Simulation summary

According to r²SCAN with spin–orbit coupling, Ba3Pb2(BO3)3Br in C2221 has a spin splitting ΔE_VB of 0.00 meV, a valence-band spin-splitting strength α_v of 0.07 eV Å, a conduction-electron spin splitting of 240 meV and a spin-splitting coefficient α_CB of 0.70 eV Å.
According to r²SCAN+U+rVV10, InCrF3 in C2/m has a V_zz at the In nucleus of 11.6 ×10²¹ V/m², an EFG asymmetry parameter η at the In site of 0.40, an In NQCC (absolute value) of 216 MHz, a highest pure quadrupole resonance frequency of indium of 35.5 MHz, a V_zz at the Cr nucleus of -6.96 ×10²¹ V/m² and an EFG asymmetry parameter η at the Cr site of 0.62.
At the r²SCAN+rVV10 with HSE06 band edges level, Pm-3m YMg(110) on Cc Cu2GeSe3(010) (remark: this method failed a lab check: a barrier's change between two metals on one substrate) shows an n-type Schottky barrier of -0.08 eV and a p-type Schottky barrier of 0.56 eV.
According to HSE06 hybrid DFT, ScHO in Pnma has a V/N of 9.9 Å³/atom.